We ran PBE on rock-salt YP [Fm-3m] and found that its cell volume V is 182.2 Å³ and its number of formula units Z is 4. When tetragonal RuTl2 [I4_1/amd, No. 141] is calculated with PBE, the cell volume V (Z = 4) is 304.2 Å³. When C2H6Mg [P21/c] is calculated with r²SCAN+D3(BJ), the cell volume V is 149.0 Å³ and the number of formula units Z is 2. We ran r²SCAN0 on Heusler Ni2MnSn [Fm-3m, No. 225] and found that its cell volume V is 219.2 Å³ and its number of formula units Z is 4. We ran MACE-MPA-0 (machine-learned potential) on 15R-zinc sulphide and found that its cell volume V (hexagonal axes) is 607.7 Å³, its number of formula units Z is 15 and its volume per atom is 20.26 Å³. When Ti3In [Cmcm] is calculated with PET-OMat-S (machine-learned potential), the cell volume V (16 atoms) is 291.0 Å³. We ran SCAN on cubic LiGa3 [Pm-3m, No. 221] and found that its cell volume V (4 atoms) is 63.79 Å³. When trigonal PdTe2 (palladium ditelluride) [P-3m1, No. 164] is calculated with PBEsol, the cell volume V is 73.61 Å³ and the number of atoms in the cell is 3. We ran r²SCAN+rVV10 on Ca3GeCl8 [R-3m] and found that its cell volume V (hexagonal axes, 36 atoms) is 965.9 Å³. We ran r2SCAN on tetragonal Ce2O2Te (cerium oxytelluride) [I4/mmm, No. 139] and found that its cell volume V (Z = 2) is 215.8 Å³. When triclinic Hg3MoO6 [P-1, No. 2] is calculated with r²SCAN+rVV10, the cell volume V is 302.6 Å³ and the number of atoms in the cell is 20. When ScInN2 [I41/amd] is calculated with PET-MAD-S 1.6+D3(BJ) (machine-learned potential), the cell volume V is 188.9 Å³, the number of formula units Z is 4 and the volume per atom is 11.81 Å³. We ran HSE06 on monoclinic Rb2SrSn2Se4 [C2/m, No. 12] and found that its cell volume V (Z = 2) is 608.9 Å³. When tetragonal Rb5PI2 [P4/mmm, No. 123] is calculated with PET-OMAD-S+D3(BJ) (machine-learned potential), the cell volume V is 404.9 Å³ and the number of atoms in the cell is 8. We ran r2SCAN on monoclinic MgAl2SiN4 [Pc, No. 7] and found that its cell volume V is 167.5 Å³, its number of atoms in the cell is 16 and its volume per atom is 10.47 Å³. When CsLiCdTeSe [C2221] is calculated with r2SCAN, the cell volume V is 637.0 Å³ and the number of formula units Z is 4. We ran r2SCAN on cubic BaSrYNbO6 [F-43m, No. 216] and found that its cell volume V (40 atoms) is 593.6 Å³. We ran PBE+U on tetragonal GdTlIn8Se6 [I4/m, No. 87] and found that its cell volume V (Z = 2) is 947.8 Å³. We ran r²SCAN+rVV10 on rhombohedral Pb3CdI8 [R-3m, No. 166] and found that its cell volume V (hexagonal axes, Z = 3) is 1458 Å³ and its volume per atom is 40.51 Å³. When hexagonal CaAs [P-62m, No. 189] is calculated with r2SCAN, the cell volume V (Z = 6) is 316.4 Å³. When monoclinic TaNbO5 [Pm, No. 6] is calculated with LDA, the cell volume V (Z = 1) is 94.63 Å³. We ran r2SCAN on orthorhombic TlZnRhF6 [Imma, No. 74] and found that its cell volume V is 556.9 Å³ and its number of atoms in the cell is 36. We ran r²SCAN+rVV10 on cubic Cs2RuCl6 (cesium hexachlororuthenate) [Fm-3m, No. 225] and found that its cell volume V (Z = 4) is 1036 Å³ and its volume per atom is 28.78 Å³. When tetragonal ZnCd2F2Br4 [I4/mmm, No. 139] is calculated with PBEsol+U, the cell volume V is 526.8 Å³ and the number of atoms in the cell is 18.